Computed values

* δ-HfN, compare: structure: PBEsol against the same structure relaxed again energy in PBEsol above the lower structure in its try's report 19 meV per atom